Simulation summary

| Crystal | Symmetry | Case | Functional | Remark | Magnetic moment per atom [μB/atom] |
|---|---|---|---|---|---|
| AlCu18O36Sc17 | P-3m1, No. 164 | - | r2SCANh | - | 0.00 |
| Hf2Se | - | (0001)-oriented film, ~12 Å thick, outermost Hf replaced by Ti | HSE06 | - | 0.94 |
| Al4CoRh5(110) surface | P4/mmm, No. 123 | 8.3 Å thin film | vdW-DF | - | 0.29 |
| BCr5Ge3 | P63/mcm, No. 193 | - | r2SCAN | - | 0.83 |
| K3Mg2Se6U | C2/m, No. 12 | - | r2SCAN+rVV10 | - | 0.00 |
| Cr2O8Sr3Y | P1, No. 1 | - | r2SCAN+U | - | 0.00 |
| Ag2O5Si | P21, No. 4 | - | r2SCAN | - | 0.00 |
| filled skutterudite CeP12Ru4 | - | - | RPBE | - | 0.00 |
| CoMn2Pt | Cmmm, No. 65 | at the lattice parameters of Mn2CoNi | r2SCAN | doubtful | 2.11 |
| Al2BBe8FO14Si | R3m, No. 160 | - | r2SCAN | - | 0.00 |
| AgNi2VS4 | P-42m | +1% biaxial strain in the (001) plane | LDA | doubtful: the smearing may have much effect on the result | 0.00 |
| As2Fe2Sr | I4/mmm, No. 139 | - | PBE0 | in its own antiferromagnetic order | 0.00 |
| Ga4ScV2 | I4/mmm, No. 139 | - | r2SCAN | - | 0.00 |
| BOTi2 | Cmcm, No. 63 | - | r2SCAN | the magnetic order is undecided | 0.00 |
| Cu2FeGeSe4 | Pmn21, No. 31 | - | LDA | not the ground state | 0.49 |
| CoFeMnO12P3 | Pm, No. 6 | - | r2SCAN+U | - | 0.03 |